Simulation summary

Task: estimate the r2SCAN result for RbAg3Au2 (P6/mmm).
Answer: unit-cell volume 134.6 Å³ and number of atoms in the cell 6

Q: What does r2SCAN give for Ba$_2$Rh (P$\bar{3}$m1)?
A: The unit cell volume is 131.0 Å³ and the number of formula units Z is 1.

Task: estimate the r2SCAN+U result for perovskite dysprosium orthochromite.
Answer: volume of the unit cell (20 atoms) 218.2 Å³

Task: estimate the r2SCAN result for Al$_2$Au$_4$LaZn (R$\bar{3}$m).
Answer: cell volume V (hexagonal axes, Z = 3) 462.7 Å³

Task: estimate the PET-MAD-S 1.6 (machine-learned potential) result for CdSe$_2$Zn (Pmn2$_1$).
Answer: volume of the unit cell 208.1 Å³, number of atoms in the cell 8 and volume per atom 26.02 Å³

Q: What does PET-OMAD-S (machine-learned potential) give for MgO$_4$Sc$_2$ (Imma)?
A: The unit cell volume is 327.0 Å³, the number of formula units Z is 4 and the volume per atom is 11.68 Å³.

Q: What does r2SCAN+rVV10 give for SrCuScTeSe2 (Cmcm)?
A: The unit-cell volume (24 atoms) is 591.8 Å³.

Task: estimate the r2SCAN result for Zr6OS (R-3).
Answer: unit cell volume (hexagonal axes, Z = 3) 477.1 Å³

Task: estimate the PBEsol result for indium monobismuthide (P4/nmm).
Answer: volume of the unit cell 116.8 Å³ and number of formula units Z 2

Task: estimate the PBEsol result for Cd$_2$Hg$_3$SSe$_4$ (R3m).
Answer: unit cell volume (hexagonal axes) 835.2 Å³ and number of formula units Z 3

Task: estimate the PBE+D3(BJ) result for Al$_2$InN$_3$ (P$\bar{3}$m1).
Answer: unit-cell volume 140.7 Å³, number of atoms in the cell 12 and volume per atom 11.73 Å³

Q: What does r2SCAN give for AlNi$_2$Sc$_4$ (P6$_3$/mmc)?
A: The unit cell volume is 255.4 Å³ and the number of atoms in the cell is 14.

Q: What does r2SCAN+D3(BJ) give for CaInMg$_2$O (P4/mmm)?
A: The volume of the unit cell is 90.95 Å³ and the number of formula units Z is 1.

Task: estimate the r2SCAN+rVV10 result for C$_4$Cl$_3$CoO$_4$Si (R3).
Answer: unit cell volume (hexagonal axes, 39 atoms) 717.9 Å³

Q: What does rVV10 give for ytterbium hexaboride (Pm$\bar{3}$m)?
A: The unit-cell volume is 69.86 Å³ and the number of formula units Z is 1.

Q: What does r2SCAN give for Ca$_2$Ga$_4$InPd$_3$ (P$\bar{4}$m2)?
A: The unit cell volume is 196.8 Å³ and the number of atoms in the cell is 10.

Q: What does r2SCAN+rVV10 give for HoLiS$_2$ (R$\bar{3}$m)?
A: The unit cell volume (hexagonal axes) is 238.1 Å³, the number of atoms in the cell is 12 and the volume per atom is 19.84 Å³.

Task: estimate the r2SCAN+rVV10 result for Ag$_3$Bi$_2$Cs$_3$ (Cmcm).
Answer: cell volume (32 atoms) 1231 Å³

Task: estimate the PBE+D3(BJ) result for mercury(II) telluride (F$\bar{4}$3m).
Answer: unit cell volume (8 atoms) 285.9 Å³

Task: estimate the PET-OMat-S (machine-learned potential) result for Co$_2$Mo$_2$Nb$_3$ (R$\bar{3}$m).
Answer: volume of the unit cell (hexagonal axes) 325.1 Å³ and number of atoms in the cell 21

Task: estimate the r2SCAN result for Bi$_5$Ce$_2$Rh$_3$ (Cmc2$_1$).
Answer: unit cell volume (40 atoms) 976.4 Å³

Q: What does r2SCAN+D4 give for KTA (KTA)?
A: The unit-cell volume (Z = 8) is 924.2 Å³.

Task: estimate the r2SCAN result for La4Ag2Au3 (C2/m).
Answer: unit cell volume 473.2 Å³, number of formula units Z 2 and volume per atom 26.29 Å³

Q: What does r2SCAN+rVV10 give for Cu$_2$MgO$_4$ (R$\bar{3}$m)?
A: The volume of the conventional unit cell (hexagonal axes, 21 atoms) is 202.9 Å³.

Q: What does r2SCAN give for NaScSi (P4/nmm)?
A: The cell volume (6 atoms) is 156.8 Å³.

Task: estimate the r2SCAN result for MoN$_2$Sc (P6$_3$/mmc).
Answer: unit-cell volume (8 atoms) 83.52 Å³

Task: estimate the PBEsol result for SnSi3 (R3m).
Answer: unit-cell volume (hexagonal axes) 279.8 Å³ and number of formula units Z 3

Task: estimate the PBEsol result for Cd$_4$Pd$_2$Y$_3$ (C2/m).
Answer: volume of the conventional unit cell (Z = 2) 397.7 Å³

Q: What does r2SCAN+rVV10 give for Mg2Sb3I (C2/c)?
A: The volume of the conventional unit cell (24 atoms) is 794.6 Å³.

Task: estimate the PBEsol result for AlIn5PAs5 (Pm).
Answer: cell volume (Z = 1) 321.2 Å³

Task: estimate the MACE-MPA-0 (machine-learned potential) result for diyttrium tritelluride (Fddd).
Answer: unit cell volume (Z = 16) 2885 Å³ and volume per atom 36.06 Å³

Q: What does PBE+D3(BJ) give for ReTiSe4 (P-6m2)?
A: The conventional cell volume (Z = 1) is 121.6 Å³.